Calculated properties

SrW₄Ge [Amm2] | r2SCAN | unit-cell volume (156 atoms): 3190 Å³